Task: estimate the r2SCAN meta-GGA result for F7InZr (P21/c).
Answer: unit-cell volume 497.5 Å³ and number of formula units Z 4

Q: What does BEEF-vdW give for Al4CaTb (P-3m1)?
A: The unit cell volume (12 atoms) is 249.8 Å³ and the volume per atom is 20.82 Å³.

Task: estimate the r2SCAN meta-GGA result for BaBiLaO6Zn (Pc).
Answer: conventional cell volume (Z = 2) 281.6 Å³ and volume per atom 14.08 Å³

Task: estimate the r2SCAN meta-GGA result for Al3Fe4Mn (P4/mmm).
Answer: unit cell volume 102.6 Å³, number of atoms in the cell 8 and volume per atom 12.82 Å³

Task: estimate the DFT (PBEsol) result for Rh2Al3P (P-4m2).
Answer: cell volume 94.62 Å³, number of formula units Z 1 and volume per atom 15.77 Å³

Q: What does HSE06 hybrid DFT give for CuSSb (Pnma)?
A: The volume of the unit cell (Z = 4) is 274.7 Å³.

Task: estimate the SevenNet-l3i5 (machine-learned potential) result for AlCu5 (P2/m).
Answer: volume of the conventional unit cell 73.93 Å³, number of atoms in the cell 6 and volume per atom 12.32 Å³

Q: What does r2SCAN meta-GGA give for CdF6K2Sr (P21/c)?
A: The volume of the unit cell is 350.0 Å³, the number of formula units Z is 2 and the volume per atom is 17.50 Å³.

Task: estimate the MS0 result for Al3As2InP2 (Amm2).
Answer: cell volume (16 atoms) 368.5 Å³ and volume per atom 23.03 Å³

Q: What does DFT (PBE) give for B2 NiMn (Pm-3m)?
A: The cell volume is 24.91 Å³ and the number of formula units Z is 1.

Q: What does DFT-LDA give for VWNbRu (F-43m)?
A: The unit cell volume is 231.4 Å³ and the number of atoms in the cell is 16.

Q: What does PET-OMAD-S (machine-learned potential) give for Y4SnSiS2 (I-4m2)?
A: The volume of the unit cell is 378.1 Å³ and the number of atoms in the cell is 16.

Q: What does r2SCAN meta-GGA give for Sr12Ge3SiO8 (I23)?
A: The conventional cell volume is 1067 Å³ and the number of atoms in the cell is 48.

Task: estimate the r2SCAN meta-GGA result for TiVCo4Ge2 (P4/mmm).
Answer: volume of the conventional unit cell 95.84 Å³ and number of formula units Z 1

Task: estimate the DFT (PBE) result for AsGaInP (Cm).
Answer: cell volume 399.7 Å³, number of atoms in the cell 16 and volume per atom 24.98 Å³

Q: What does rev-vdW-DF2 give for 2H graphite (carbon)?
A: The unit cell volume is 34.80 Å³ and the number of atoms in the cell is 4.

Task: estimate the r2SCAN+U+rVV10 result for Cl7MoTl3 (Cm).
Answer: unit cell volume 663.3 Å³ and number of atoms in the cell 22

Q: What does r2SCAN meta-GGA give for Mg(NO3)2 (Pa-3)?
A: The volume of the unit cell (36 atoms) is 430.6 Å³.

Q: What does PET-OMat-S (machine-learned potential) give for B2In2N3P (P3m1)?
A: The conventional cell volume is 100.1 Å³, the number of formula units Z is 1 and the volume per atom is 12.51 Å³.

Task: estimate the PET-OMAD-S (machine-learned potential) result for NiTi3 (R-3m).
Answer: conventional cell volume (hexagonal axes, Z = 3) 177.7 Å³

Task: estimate the DFT (PBEsol) result for Cr3Sn (P63/mmc).
Answer: cell volume (Z = 2) 110.3 Å³

Task: estimate the MS-B86bl result for nitinol (P4/nmm).
Answer: unit cell volume 53.96 Å³ and number of formula units Z 2

Q: What does TPSS give for Mg2PdAl (P63/mmc)?
A: The unit cell volume (8 atoms) is 144.9 Å³.

Q: What does PET-MAD-S 1.6 (machine-learned potential) give for WMo11 (Immm)?
A: The unit-cell volume is 380.1 Å³ and the number of atoms in the cell is 24.

Q: What does DFT (PBEsol) give for AlNO4 (P21)?
A: The cell volume (Z = 2) is 133.2 Å³.

Q: What does r2SCAN meta-GGA give for GaSc3Zn2 (P-3m1)?
A: The unit cell volume (6 atoms) is 111.0 Å³.

Task: estimate the SevenNet-0+D3(BJ) (machine-learned potential) result for NaNbO6Sb2 (P4mm).
Answer: cell volume V 146.6 Å³, number of atoms in the cell 10 and volume per atom 14.66 Å³

Q: What does vdW-DF2 give for GaAlB2As4 (Amm2)?
A: The unit cell volume is 316.9 Å³, the number of formula units Z is 2 and the volume per atom is 19.81 Å³.

Task: estimate the HSE06 hybrid DFT result for InNi2Pt3 (P4/mmm) (remark: doubtful).
Answer: conventional cell volume 89.14 Å³ and number of formula units Z 1

Q: What does r2SCAN meta-GGA give for O10Os2Sr3 (C2/m)?
A: The unit cell volume is 415.2 Å³ and the number of formula units Z is 2.

Task: estimate the AM05 result for FeGe2 (I4/mcm).
Answer: cell volume V 163.9 Å³, number of atoms in the cell 12 and volume per atom 13.66 Å³

Q: What does r2SCAN+SOC give for ordered GaSb0.2As0.8 (I-4)?
A: The volume of the conventional unit cell is 477.4 Å³ and the number of atoms in the cell is 20.